| Crystal | Symmetry | Method | Computed band gap [eV] |
|---|---|---|---|
| InRe3N6 (indium rhenium nitride) | P6322 | hybrid DFT (HSE06) | 1.12 |
| delta-Al3FeSi2 | Pbcn | DFT (r2SCAN) | 0.00 |
| Ta2ZrCN2 | P3m1 | hybrid DFT (HSE06) | 0.00 |
| Zn3B7O13Cl (zinc chloroborate) | R3c | hybrid DFT (HSE06) | 6.74 |